Al$_{2}$Ga$_{4}$O$_{9}$ in P$\bar{3}$c1 (600 K) was studied in r2SCAN meta-GGA, where its cubic anharmonic force as a percentage of the harmonic force at classical thermal displacements equals 17, its percentage contribution of four-phonon processes to the scattering of heat-carrying phonons equals 8 and its off-diagonal contribution to lattice thermal conductivity in percent equals 17.

Within r2SCAN+rVV10, NaLiAl2Te4 in I-4 (at 300 K) is found to have a cubic anharmonic force as a percentage of the harmonic force at classical thermal displacements of 22, a percentage contribution of four-phonon processes to the scattering of heat-carrying phonons of 24 and an off-diagonal contribution to lattice thermal conductivity in percent of 6.

MgAlO(PO4) in P21/c (at 600 K) was studied in r2SCAN meta-GGA, where its cubic anharmonic force as a percentage of the harmonic force at classical thermal displacements equals 18, its percentage contribution of four-phonon processes to the scattering of heat-carrying phonons equals 15 and its off-diagonal contribution to lattice thermal conductivity in percent equals 16.

La$_{2}$CN$_{3}$Cl in Cmmm (600 K) was studied in r2SCAN meta-GGA, where its cubic anharmonic force as a percentage of the harmonic force at classical thermal displacements equals 21.